GGA-PBEsol gives Ga₂Ru (I4/mmm) an entropy at 298.15 K of 92.10 J/(mol K). GGA-PBEsol predicts that NbPt (P4/mmm) has an entropy at 298.15 K of 68.82 J/(mol K). r²SCAN predicts that trigonal BaSi2 (P-3m1) (at 1 GPa) has an entropy at 298.15 K of 93.63 J/(mol K). GGA-PBEsol gives LuTe (P6̄m2) an entropy at 298.15 K of 89.76 J/(mol K). r²SCAN gives Be₂CaP₂ (P3̄m1) an entropy at 298.15 K of 92.85 J/(mol K). r²SCAN gives SeSr₃Te₂ (P3̄m1) an entropy at 298.15 K of 265.20 J/(mol K). r²SCAN gives Ba₃STe₂ (P3̄m1) an entropy at 298.15 K of 281.40 J/(mol K). PET-OMAD-S (machine-learned potential) gives Sc2RuIr (P4/mmm) an entropy at 298.15 K of 123.12 J/(mol K). r²SCAN gives wurtzite AsGa (P6₃mc) an entropy at 298.15 K of 64.50 J/(mol K). Experimentally, AsGa (F-43m) has a standard entropy of 62.17 J/(mol K) (298 K). r²SCAN gives Pb3SeTe2 (P-3m1) an entropy at 298.15 K of 327.72 J/(mol K). PET-OMAD-S (machine-learned potential) gives CuMgP (P4/nmm) an entropy at 298.15 K of 89.73 J/(mol K). GGA-PBEsol predicts that CoSi (C2/m) (remark: doubtful: it relaxed to a cell whose proportions differ from the given one's by over 8%) has an entropy at 298.15 K of 48.18 J/(mol K). In experiments on CoSi (P213), the standard entropy is 43.1 J/(mol K). r²SCAN gives CrN (P6̄m2) an entropy at 298.15 K of 24.34 J/(mol K). Experimentally, CrN (carlsbergite, Fm-3m) has a standard entropy of 36.8 J/(mol K) (298.15 K). GGA-PBEsol gives NTi (P6₃/mmc) an entropy at 298.15 K of 29.28 J/(mol K). Measurements on NTi (rock-salt, Fm-3m) find a standard entropy of 30.11 J/(mol K) (298 K). r²SCAN predicts that 4H-CSi has an entropy at 298.15 K of 16.270 J/(mol K). In experiments on CSi (phase not stated), the standard entropy is 16.61 J/(mol K) (298.15 K). PET-OMAD-S (machine-learned potential) predicts that anti-CdI2-type OTi₂ has an entropy at 298.15 K of 57.00 J/(mol K). PET-OMAD-S (machine-learned potential) gives gray As (R-3m) an entropy at 298.15 K of 36.15 J/(mol K). Measurements on it find a standard entropy of 35.15 J/(mol K) (298 K). PET-OMAD-S (machine-learned potential) gives AlC₂Hf (P4/mmm) an entropy at 298.15 K of 77.92 J/(mol K). PET-OMAD-S (machine-learned potential) predicts that ScTe (P-6m2) has an entropy at 298.15 K of 70.82 J/(mol K). r²SCAN gives Cd₂O₃Sr (P3̄m1) an entropy at 298.15 K of 165.36 J/(mol K). PET-OMAD-S (machine-learned potential) gives SSc (P6₃/mmc) an entropy at 298.15 K of 50.58 J/(mol K). PET-OMAD-S (machine-learned potential) predicts that Ba₃S₂Se (P3̄m1) has an entropy at 298.15 K of 255.48 J/(mol K). PET-OMAD-S (machine-learned potential) gives AsBaLi (P6̄m2) an entropy at 298.15 K of 110.97 J/(mol K). PET-OMAD-S (machine-learned potential) predicts that Mg₂N₂Sr (P3̄m1) has an entropy at 298.15 K of 99.40 J/(mol K).